Computed values

GaN, vacancy–In defect pair (V$_\text{Ga}$–In$_\text{Ga}$); r²SCAN (remark: In_Ga–v_Ga can rearrange into a lower defect); E$_{bind}$ (positive if bound) for In$_\text{Ga}^{0}$ + V$_\text{Ga}^{0}$ ⇌ (In$_\text{Ga}$-V$_\text{Ga}$)$^{0}$: 0.00 eV; E$_{bind}$ (positive if bound) for In$_\text{Ga}^{0}$ + V$_\text{Ga}^{1-}$ ⇌ (In$_\text{Ga}$-V$_\text{Ga}$)$^{1-}$: 0.08 eV; E$_{bind}$ (positive if bound) for In$_\text{Ga}^{0}$ + V$_\text{Ga}^{2-}$ ⇌ (In$_\text{Ga}$-V$_\text{Ga}$)$^{2-}$: 0.06 eV; E$_{bind}$ (positive if bound) for In$_\text{Ga}^{0}$ + V$_\text{Ga}^{3-}$ ⇌ (In$_\text{Ga}$-V$_\text{Ga}$)$^{3-}$: 0.03 eV
hafnon (HfSiO$_{4}$), F–Al defect pair (F$_\text{O}$–Al$_\text{Si}$); HSE; E$_{bind}$ (positive if bound) for Al$_\text{Si}^{0}$ + F$_\text{O}^{1+}$ ⇌ (Al$_\text{Si}$-F$_\text{O}$)$^{1+}$: 0.67 eV; E$_{bind}$ (positive if bound) for Al$_\text{Si}^{1-}$ + F$_\text{O}^{1+}$ ⇌ (Al$_\text{Si}$-F$_\text{O}$)$^{0}$: 1.12 eV
monoclinic HfO$_{2}$, Sn–Al defect pair (Sn$_\text{Hf}$–Al$_\text{Hf}$); HSE; E$_{bind}$ (positive if bound) for Al$_\text{Hf}^{0}$ + Sn$_\text{Hf}^{0}$ ⇌ (Al$_\text{Hf}$-Sn$_\text{Hf}$)$^{0}$: 0.07 eV; E$_{bind}$ (positive if bound) for Al$_\text{Hf}^{1-}$ + Sn$_\text{Hf}^{0}$ ⇌ (Al$_\text{Hf}$-Sn$_\text{Hf}$)$^{1-}$: 0.09 eV; E$_{bind}$ (positive if bound) for Al$_\text{Hf}^{1-}$ + Sn$_\text{Hf}^{2-}$ ⇌ (Al$_\text{Hf}$-Sn$_\text{Hf}$)$^{3-}$: 0.23 eV
m-ZrO$_{2}$, F–N defect pair (F$_\text{i}$–N$_\text{O}$); PBE0 (remark: N_O–F_i can rearrange into a lower defect; F_i can rearrange into a lower defect); E$_{bind}$ (positive if bound) for N$_\text{O}^{1-}$ + F$_\text{i}^{1-}$ ⇌ (N$_\text{O}$-F$_\text{i}$)$^{2-}$: -0.10 eV